Calculated properties

formula  space group  case  method  binding energy (positive if they attract) (Sc_Zr(-1) + Y_Zr(-1) → Sc_Zr–Y_Zr(-2)) [eV]
monoclinic zirconia  P2$_{1}$/c, No. 14  Y–Sc defect pair (Y$_{\mathrm{Zr}}$–Sc$_{\mathrm{Zr}}$)  HSE06  -0.14